{"formula": "Ba5InZn5", "sg": "No. 187", "xc": "DFT-r2SCAN", "average Bader volume of Ba [Å³]": 32.5, "average Bader volume of Zn [Å³]": 26.0, "average Bader volume of In [Å³]": 59.5}
{"formula": "CH7F5N6O2S", "sg": "No. 2", "xc": "r2SCAN+rVV10", "average Bader volume of C [Å³]": 4.0, "average Bader volume of H [Å³]": 2.9, "average Bader volume of O [Å³]": 14.8, "average Bader volume of N [Å³]": 12.9, "average Bader volume of S [Å³]": 3.5, "average Bader volume of F [Å³]": 13.5}
{"formula": "low-temperature O5V3", "xc": "r2SCAN+U", "average Bader volume of V [Å³]": 7.7, "average Bader volume of O [Å³]": 11.9}
{"formula": "O4PRbSr", "sg": "No. 62", "xc": "DFT-r2SCAN", "average Bader volume of Rb [Å³]": 21.5, "average Bader volume of Sr [Å³]": 17.1, "average Bader volume of P [Å³]": 2.8, "average Bader volume of O [Å³]": 15.4}
{"formula": "Ni3O8P2", "sg": "No. 2", "xc": "r2SCAN+U", "average Bader volume of Ni [Å³]": 10.1, "average Bader volume of P [Å³]": 2.7, "average Bader volume of O [Å³]": 13.3}
{"formula": "CuSi3Y3", "sg": "No. 12", "xc": "DFT-r2SCAN", "average Bader volume of Y [Å³]": 16.3, "average Bader volume of Cu [Å³]": 16.6, "average Bader volume of Si [Å³]": 24.9}
{"formula": "Ba3Mn2ZrO9", "sg": "P63/mmc", "xc": "r2SCAN+U", "average Bader volume of Ba [Å³]": 21.5, "average Bader volume of Mn [Å³]": 6.7, "average Bader volume of Zr [Å³]": 9.8, "average Bader volume of O [Å³]": 12.5}
{"formula": "MnTiSnO6", "sg": "P42nm", "xc": "r2SCAN+U", "average Bader volume of Mn [Å³]": 6.7, "average Bader volume of Ti [Å³]": 6.8, "average Bader volume of Sn [Å³]": 9.7, "average Bader volume of O [Å³]": 12.0}